Calculated properties

| formula | space group | theory | result |
|---|---|---|---|
| ferroelectric LiTaO3 | - | HSE06 | volume of the unit cell (hexagonal axes) 315.4 Å³; number of atoms in the cell 30; volume per atom 10.51 Å³ |
| Cd2Hg3S2Se3 | Cm | MACE-MPA-0 (machine-learned potential) | volume of the unit cell 582.3 Å³; number of formula units Z 2 |
| La2Mg2Te5 | P42/nmc | r2SCAN | volume of the unit cell 633.4 Å³; number of atoms in the cell 18 |
| Ca2CN2BrI | Cm | LAK | volume of the unit cell 333.9 Å³; number of atoms in the cell 14; volume per atom 23.85 Å³ |